DFT results

ordered Cd0.6Hg0.4S0.2Se0.8 (#160) by DFT-HSE06 => average volume per atom 28 A^3/atom
GeTa2O6 (#9), electrons by r²SCAN with spin–orbit coupling => Seebeck coefficient S at room temperature and doping concentration 1e+18 cm⁻³ -698 uV/K, Seebeck coefficient S at room temperature and doping concentration 1e+19 cm⁻³ -500 uV/K, Seebeck coefficient S at room temperature and doping concentration 1e+20 cm⁻³ -304 uV/K, Seebeck coefficient S at room temperature and doping concentration 1e+21 cm⁻³ -119 uV/K